crystal	symmetry	theory	remark	result
Tl4SnTe2Se	I4/mcm, #140	r2SCAN+rVV10	-	volume of the unit cell (32 atoms) 968.6 Å³; volume per atom 30.27 Å³
Nb3Co3SnGeSi2	Pm	PET-OMAD-S (machine-learned potential)	-	unit-cell volume 151.7 Å³; number of atoms in the cell 10
RbMgPuCl6	P-31c, #163	r2SCAN+U	-	volume of the conventional unit cell 585.9 Å³; number of formula units Z 2
Sr3Ge2C6H3	R3m	DFT-PBEsol	-	volume of the conventional unit cell (hexagonal axes) 611.1 Å³; number of atoms in the cell 42
NaSr6O6(O2)	Cm, #8	DFT-r2SCAN	-	conventional cell volume (30 atoms) 494.7 Å³
BaNaSeF	P4/nmm, #129	SevenNet-0 (machine-learned potential)	-	volume of the unit cell 201.4 Å³; number of formula units Z 2
WCoPtNi	Pmmm	MACE-MPA-0 (machine-learned potential)	-	unit-cell volume (4 atoms) 52.69 Å³
Cr3MnSn2	P4mm, #99	MACE-MPA-0 (machine-learned potential)	-	volume of the conventional unit cell (Z = 1) 89.19 Å³
AgGa2Ge5	Fmmm, #69	DFT-HSE06	doubtful: it relaxed to a cell whose proportions differ from the given one's by over 8%	conventional cell volume 598.2 Å³; number of formula units Z 4
LiAsO2	P21/c	DFT-r2SCAN	-	conventional cell volume 212.6 Å³; number of atoms in the cell 16
SrGa2S4	Fddd, #70	HSE06+D3	-	unit-cell volume 5040 Å³; number of atoms in the cell 224
ordered Cd0.5Hg0.5Te	P3m1, #156	Stillinger-Weber (force field)	-	unit cell volume (4 atoms) 135.4 Å³; volume per atom 33.84 Å³
pyrochlore Bi2Ru2O7	-	DFT-PBEsol	-	unit-cell volume (Z = 8) 1076 Å³
C7BrF4N	Pna2_1, #33	DFT (LDA)	-	volume of the conventional unit cell (Z = 4) 663.9 Å³
C3H7SbO2	P-1, #2	r2SCAN+D3(BJ)	-	unit-cell volume 302.0 Å³; number of formula units Z 2
Pt2PdGa	I4/mmm, #139	DFT-PBEsol	-	volume of the conventional unit cell 117.1 Å³; number of atoms in the cell 8
Li5NAt2	Immm, #71	DFT-r2SCAN	-	unit-cell volume 349.3 Å³; number of formula units Z 2
D022 TiAl3	-	PET-OMAD-S (machine-learned potential)	-	unit cell volume (Z = 2) 124.8 Å³; volume per atom 15.60 Å³
YMn2GeC	Cmcm, #63	DFT-r2SCAN	-	unit cell volume 300.6 Å³; number of atoms in the cell 20; volume per atom 15.03 Å³
WNi	P4/mmm, #123	DFT-PBEsol	-	cell volume (2 atoms) 25.93 Å³
PbZrBr6	P312, #149	vdW-DF-C09	-	volume of the unit cell (Z = 1) 263.6 Å³; volume per atom 32.94 Å³
Ba2AlNbO6	Fm-3m, #225	DFT-r2SCAN	-	unit-cell volume 507.4 Å³; number of formula units Z 4
AuV3O9	C2/c, #15	DFT-r2SCAN	-	unit cell volume 856.4 Å³; number of formula units Z 4
ordered Ir3In0.5Al0.5	P4/mmm, #123	DFT-r2SCAN	-	cell volume V (8 atoms) 118.0 Å³